DFT-r2SCAN gives TiGeO4 in Cmmm an electron Frohlich coupling of 1.79, an electron polaron binding of 153 meV, an electron polaron mass of 0.95 m_e, a hole Frohlich coupling of 2.81, a hole polaron binding of 243 meV and a hole polaron mass of 3.0 m_e. r2SCAN+rVV10 and r2SCAN predicts that TaOI2 in C2/m has an electron Frohlich coupling of 1.79, an electron polaron binding of 68 meV, an electron polaron mass of 1.3 m_e, a hole Frohlich coupling of 2.84, a hole polaron binding of 126 meV and a mean longitudinal polar phonon of 39 meV. DFT-r2SCAN gives LiBa4CuO4(CO3)2 in I-42m an electron Frohlich coupling of 7.01, a hole Frohlich coupling of 7.18 and a mean longitudinal polar phonon of 41 meV. DFT-r2SCAN gives Mg₃Al₂N₄ in #15 an electron Frohlich coupling of 1.17, an electron polaron binding of 88 meV, an electron polaron mass of 0.37 m_e and a mean longitudinal polar phonon of 74 meV.